YS2 in C2/m by r2SCAN -> shear modulus 32.9 GPa, Young's modulus 86.2 GPa, Poisson's ratio 0.31, D<sub>calc</sub> 3.69 g/cm³, bulk modulus 74.3 GPa, universal anisotropy 0.91; vs experiment: YS2 (phase not stated): density = 4.25 g/cm³
melilite Sr<sub>2</sub>CoSi<sub>2</sub>O<sub>7</sub> by r2SCAN+U -> shear modulus 43.0 GPa, Young's modulus 112 GPa, Poisson's ratio 0.31, D<sub>calc</sub> 4.01 g/cm³, bulk modulus 96.0 GPa, universal anisotropy 0.10
hafnium tantalum germanide HfTaGe in I4/mmm by r2SCAN -> shear modulus 75.2 GPa, Young's modulus 196 GPa, Poisson's ratio 0.30, D<sub>calc</sub> 13.1 g/cm³, bulk modulus 167 GPa, universal anisotropy 3.0
hafnium boride Hf<sub>5</sub>B<sub>6</sub> in Cmmm by r2SCAN -> shear modulus 193 GPa, Young's modulus 445 GPa, Poisson's ratio 0.15, D<sub>calc</sub> 12 g/cm³, bulk modulus 214 GPa, universal anisotropy 0.12
yttrium chromium boride YCrB<sub>4</sub> in Pbam by PBEsol -> shear modulus 217 GPa, Young's modulus 491 GPa
strontium niobium oxide SrNb<sub>4</sub>O<sub>6</sub> in P4/mmm by r2SCAN -> shear modulus 119 GPa, Young's modulus 299 GPa
perovskite-type HoRh<sub>3</sub>B by r2SCAN -> shear modulus 95.7 GPa, Young's modulus 247 GPa
intermetallic MgZr<sub>2</sub>Ir<sub>3</sub> in P4/mmm by r2SCAN -> shear modulus 62.6 GPa, Young's modulus 167 GPa, Poisson's ratio 0.33, D<sub>calc</sub> 12.8 g/cm³, bulk modulus 168 GPa, universal anisotropy 0.29